Computed values

InBr (space group I41/amd, no. 141) by r²SCAN+rVV10 → total spin moment 0.00 μB/formula unit
BiSr4AsN (space group Cmcm, no. 63) by r²SCAN+rVV10 → magnetic moment 0.41 μB per formula unit
Ni5ZrB2 (space group Immm, no. 71) by DFT (r2SCAN) → net moment 0.00 μB per formula unit
BeCo2Si (space group P21, no. 4) by DFT (r2SCAN) (remark: the magnetic order is undecided) → net moment per formula unit 0.99 μB
Bi2RuFeO6 (space group R3) by DFT (PBEsol) (remark: another spin order may be lower) → net moment 3.94 μB per formula unit
OsV2N (space group P63/mmc, no. 194) by DFT (r2SCAN) → net magnetic moment 0.00 μB/formula unit
Sb3BO6 (space group P21, no. 4) by hybrid DFT (HSE06) → net moment per formula unit 0.00 μB
Cs2PtGeO4 (space group P42/n) by HSEsol → net magnetic moment per formula unit 0.00 μB
MnCaSiS4 (space group Cmcm, no. 63) by DFT (r2SCAN) → magnetic moment per formula unit 0.00 μB
Al4InMn5 (space group P4/mmm, no. 123) by BLYP (remark: another spin order may be lower) → net moment per formula unit 11.21 μB
Al4RbCs3Cl16 (space group Pm, no. 6) by DFT (r2SCAN) → total spin moment per formula unit 0.00 μB
Ir5RuFe4 (space group P4/mmm, no. 123) by DFT (r2SCAN) → magnetic moment 0.00 μB/formula unit
Pt5Ni6W (space group Immm, no. 71) by DFT (r2SCAN) → magnetic moment 2.95 μB per formula unit
Co3W (space group P-6m2, no. 187) by DFT (r2SCAN) (remark: other calculations of this phase find no net moment) → net moment 4.87 μB/formula unit
FeCrS2 (space group P-3m1, no. 164) by RPBE (remark: other calculations of this phase find no net moment) → magnetic moment 6.03 μB per formula unit
NiPd2Co (space group R3m, no. 160) by DFT (PBEsol) (remark: another spin order may be lower) → total magnetic moment 3.08 μB/formula unit